Calculated properties

When InGa₃Al₂P₆ (space group C2) is calculated with DFT-PBEsol, the lowest optical phonon at the zone centre (negative if imaginary) is 81.19 cm⁻¹.
When InBi (space group Fm-3m) is calculated with WC, the density of states within about 0.2 eV of the Fermi level is 0.637 states/eV per atom and the mean Fermi velocity is 11.09 10⁵ m/s.
When tetragonal CdSiAs₂ (110) deposited on tetragonal AgGaSe₂ (110), lattice match 3 is calculated with r2SCAN+rVV10 with HSE06 band edges (remark: this method missed its lab check), the valence offset (film less substrate) is 0.47 eV and the conduction offset (film less substrate) is 0.53 eV.
When Sr₃Ga₄Ge₂ (space group C2/m) is calculated with DFT-r2SCAN, the electrons per atom (filled shells, Ga 4s) is 1.1, the band centre from the Fermi level (filled shells, Ga 4s) is -7.08 eV, the electrons per atom (filled shells, Ga 4p) is 2.6, the band centre from the Fermi level (filled shells, Ga 4p) is -2.79 eV, the electrons per atom (filled shells, Ge 4s) is 1.3 and the band centre from the Fermi level (filled shells, Ge 4s) is -9.09 eV.
We ran DFT-r2SCAN on Ba3ZrNb2O9 (space group P-3m1) and found that its volume is 14.1 Å³/atom.
We ran DFT-HSE06 on Bi2Ge2O7 (space group C2/m) and found that its calculated least direct gap is 3.16 eV, its calculated band gap with spin-orbit coupling is 2.77 eV and its calculated least direct gap with spin-orbit coupling is 2.77 eV.
When Hf₂MnCo₆ (space group Fmmm) is calculated with DFT-r2SCAN, the resistivity times mean free path along worst axis is 26.8 ×10⁻¹⁶ Ω m² and the spin polarisation of current is 58 %.
We ran DFT-r2SCAN on RuGa₂ (space group Fddd) and found that its highest zone-centre line's slope with pressure is 2.59 cm⁻¹ per GPa, its highest zone-centre line's Grüneisen parameter is 1.56, its highest Raman-active line's slope with pressure is 2.59 cm⁻¹ per GPa, its least Grüneisen parameter of a zone-centre line above 50 cm⁻¹ is 1.22, its bulk modulus under hydrostatic pressure is 176 GPa and its highest vibration at Γ, without the longitudinal shift is 292 cm⁻¹.
We ran DFT-r2SCAN on Sc₂AlN₃ (space group P2₁/m) and found that its hole mass (harmonic mean over directions) is 0.438 m_e.
When LaAgSn (space group P6₃mc) is calculated with PBEsol+SOC, the density of states within about 0.2 eV of the Fermi level is 0.188 states/eV per atom.
We ran DFT-r2SCAN on Ca₃NiSi₆ (space group R3m) (temperature: 1200, phases: both) and found that its volume of the crystal at 1200 K, by ab initio dynamics is 21.44 Å³ per atom.
We ran DFT-r2SCAN on Sc3CoGa5 (space group P-62m) and found that its plasma frequency is 3.14 eV, its rms Fermi velocity is 4.39 ×10⁵ m/s, its resistivity times mean free path is 22.8 ×10⁻¹⁶ Ω m², its lowest plasma frequency is 3.13 eV, its highest plasma frequency is 3.15 eV and its resistivity times mean free path along best axis is 21.8 ×10⁻¹⁶ Ω m².
We ran DFT-r2SCAN on ScCoAs₂ (space group P4/nmm) and found that its net moment is 0.17 μB/atom.
We ran r2SCAN+rVV10 on Cs₂SnSe₃ (space group C2/m) and found that its electron density of states mass is 1.0 m_e, its effective density of conduction states at 300 K is 2.6e+19 per cm³, its distance to the next conduction band is 0.06 eV, its hole mass is 1.9 m_e, its hole density of states mass is 2.4 m_e and its effective density of valence states at 300 K is 9.6e+19 per cm³.
We ran r2SCAN+rVV10 on Ba(O₂)₅ (space group P4/mmm) and found that its largest spin moment within a sphere is 0.57 μB.
When amorphous Ge–Te–Se (34 at.% Ge, 34 at.% Te and 32 at.% Se) is calculated with r2SCAN with HSE06's shift (remark: a learned potential made the glass; this method failed a lab check: Tauc gap, between like materials), the calculated Tauc gap is 0.905 eV.
When FrCuZrS3 (space group Cmcm) is calculated with DFT-r2SCAN, the volume is 24.8 Å³/atom.
When PtAg₃ (space group Pm3̄m) is calculated with DFT-r2SCAN, the states at Fermi level with spin-orbit coupling is 0.30 per eV per atom.
We ran DFT-r2SCAN on NaLi₃Sr₂Te₄ (space group Cm) (remark: without LO-TO splitting) and found that its top optical phonon is 311 cm-1.
We ran r2SCAN+U on Sr2Ca6Mn7FeO24 (space group Amm2) and found that its site moments (Fe) is 3.39 μB.
When a (010)-oriented Mg₃Se₂S surface (space group Cc) (Mg₂Se₂-terminated, with Mg₂SeS beneath, from the bulk band edges) is calculated with DFT-HSE06, the surface electron affinity is 3.08 eV.
When NbFeP (space group F4̄3m) (in the NbFeAs lattice) is calculated with DFT-r2SCAN, the calculated smallest direct gap is 1.388 eV.
We ran DFT-r2SCAN on ScB12 on H-terminated diamond(001) and found that its interface energy is 2.51 J/m².
We ran DFT-r2SCAN on ordered AgTe₀.₅S₀.₅ (space group P1) and found that its calculated least direct gap is 0.52 eV and its calculated band gap with spin-orbit coupling is 0.41 eV.
We ran DFT-PBEsol on ordered Zn₀.₂₅Hg₀.₇₅Se (space group Amm2) and found that its volume is 28.6 Å³/atom.
When a film of β-Ba₂TiO₄ (101̄) on cubic GaN (110) is calculated with r2SCAN+rVV10, the work of separation is 1.48 J/m², the shortest distance across is 1.90 Å and the interface dipole is -2.48 eV.
We ran DFT-r2SCAN on ScIr₅Al₄ (space group P4/mmm) (remark: metallic, and in good metals electrons carry most of the heat) and found that its bulk over shear modulus is 2.04, its longitudinal sound speed is 5.35 km/s, its transverse sound speed is 2.91 km/s, its mean sound speed is 3.25 km/s, its Debye temperature is 401 K and its minimum lattice thermal conductivity is 1.1 W/(m K).
When monoclinic As₂Te₃ (001) deposited on hexagonal LaSeF (0001) is calculated with r2SCAN+rVV10 with HSE06 band edges, the valence offset (film less substrate) is -0.05 eV and the conduction offset (film less substrate) is -1.83 eV.
When BaZn₅ (space group P6/mmm) is calculated with DFT-r2SCAN, the states at the Fermi level is 0.42 per eV per atom.
When CaLa₃Co₂O₈ (space group Cm) is calculated with r2SCAN+U, the volume is 13.2 Å³/atom.
We ran DFT-r2SCAN on Ba₂Zn₄Ga₃Sn (space group P4̄m2) and found that its resistivity times mean free path along worst axis is 28.4 ×10⁻¹⁶ Ω m².
We ran DFT-r2SCAN on Bi2Mg4O9 (space group P-3c1) (at 600 K) and found that its lattice thermal conductivity is 3.8 W/(m K), its isotopically pure lattice thermal conductivity is 3.8 W/(m K), its lattice thermal conductivity in 100 nm grains is 2.7 W/(m K), its lattice thermal diffusivity is 1.1 mm²/s, its isochoric heat capacity is 3.35 MJ/(m³ K) and its heat capacity weighted anharmonic linewidth percent of frequency is 3.1.